{"formula": "Sr3Cu2Mo4O16", "sg": "P-1", "xc": "r2SCAN+U", "volume of the unit cell (Z = 2) [Å³]": 704.5}
{"formula": "Ga5AlAs6", "sg": "P31m", "xc": "r2SCAN meta-GGA", "unit cell volume [Å³]": 273.3, "number of atoms in the cell": 12}
{"formula": "Pd4Zn3Ag2", "sg": "Immm", "xc": "DFT (PBEsol)", "unit-cell volume [Å³]": 261.3, "number of atoms in the cell": 18, "volume per atom [Å³]": 14.51}
{"formula": "MnTiMoO6", "sg": "P42nm", "xc": "r2SCAN+U", "unit cell volume [Å³]": 191.3, "number of atoms in the cell": 18}
{"formula": "LaB2C2", "sg": "P4/mbm", "xc": "r2SCAN meta-GGA", "unit cell volume [Å³]": 116.2, "number of atoms in the cell": 10}
{"formula": "Ga2Al4PNAs4", "sg": "Cm", "xc": "r2SCAN meta-GGA", "unit-cell volume (Z = 2) [Å³]": 479.0}
{"formula": "anti-CdI2-type Ti2O", "sg": "P-3m1", "xc": "MACE-MPA-0 (machine-learned potential)", "unit cell volume (3 atoms) [Å³]": 36.46, "volume per atom [Å³]": 12.15}
{"formula": "Ti5VGe12", "sg": "F222", "xc": "r2SCAN meta-GGA", "unit cell volume [Å³]": 1121, "number of formula units Z": 4, "volume per atom [Å³]": 15.57}
{"formula": "NaAg2SbCl6", "sg": "R3", "xc": "r2SCAN+rVV10", "volume of the conventional unit cell (hexagonal axes, Z = 3) [Å³]": 749.7}
{"formula": "InAl2AsSb2", "sg": "P3m1", "xc": "SevenNet-0 (machine-learned potential)", "cell volume V [Å³]": 178.8, "number of formula units Z": 1}
{"formula": "Mg5NbO6", "sg": "C2/m", "xc": "r2SCAN meta-GGA", "remark": "doubtful: a missing or small moment may come from starting with too little spin, or none", "volume of the conventional unit cell (24 atoms) [Å³]": 233.7}
{"formula": "Ca3La2Ag3BiF18", "sg": "P3", "xc": "PBE0", "cell volume V (27 atoms) [Å³]": 375.0}